Computed values

Within DFT-HSE06, tetragonal HgAl2SiP4 [I-42m, no. 121] is found to have a cell volume V (Z = 2) of 331.8 Å³ and a volume per atom of 20.74 Å³.

Within DFT-HSE06, orthorhombic Ca2HfO4 [Pbam, no. 55] is found to have a cell volume V (Z = 2) of 184.1 Å³.

orthorhombic Ba2AgPd3Zn4 [C222, no. 21] was studied in DFT-PBEsol, where its cell volume V (Z = 2) equals 414.5 Å³ and its volume per atom equals 20.73 Å³.

tetragonal CsLaMnO4 [P4/nmm, no. 129] was studied in PBE+U, where its cell volume V (14 atoms) equals 229.0 Å³.

orthorhombic Sc3Mg2Tc [Cmmm, no. 65] was studied in r²SCAN+rVV10, where its cell volume V equals 504.0 Å³ and its number of atoms in the cell equals 24.

LaIr4B4 [P42/nmc] was studied in DFT-PBE, where its cell volume V (Z = 2) equals 225.0 Å³ and its volume per atom equals 12.50 Å³.

Within DFT-PBEsol, monoclinic PbGe2Br6 [C2/m, no. 12] (remark: doubtful: two programs disagree under PBEsol) is found to have a cell volume V (Z = 2) of 781.1 Å³.

Ta2GaC MAX phase [P63/mmc, no. 194] was studied in DFT-PBEsol, where its cell volume V equals 112.0 Å³, its number of atoms in the cell equals 8 and its volume per atom equals 14.00 Å³.

tetragonal LaAuBi2 [P4/nmm, no. 129] was studied in DFT-r2SCAN, where its cell volume V (8 atoms) equals 225.2 Å³.

orthorhombic VO [Amm2, no. 38] was studied in r²SCAN+U+rVV10, where its cell volume V (Z = 12) equals 237.6 Å³.

tetragonal YMg30NiO32 [P4/mmm, no. 123] was studied in r²SCAN+U, where its cell volume V equals 610.6 Å³, its number of atoms in the cell equals 64 and its volume per atom equals 9.540 Å³.

Sr4Au4AsPBi2 [P3m1] was studied in DFT-r2SCAN, where its cell volume V equals 326.2 Å³ and its number of atoms in the cell equals 12.

Within DFT-PBE, monoclinic InGaO3 [Cm, no. 8] is found to have a cell volume V (20 atoms) of 253.5 Å³ and a volume per atom of 12.68 Å³.

fluorite-type AuIn2 was studied in SOGGA11, where its cell volume V equals 288.6 Å³ and its number of formula units Z equals 4.

K2NiF4-type Ba2PbO4 was studied in DFT-HSE06, where its cell volume V equals 246.0 Å³, its number of formula units Z equals 2 and its volume per atom equals 17.57 Å³.

rhombohedral KCd(NO2)3 [R3, no. 146] was studied in DFT-r2SCAN, where its cell volume V (hexagonal axes, 33 atoms) equals 450.4 Å³.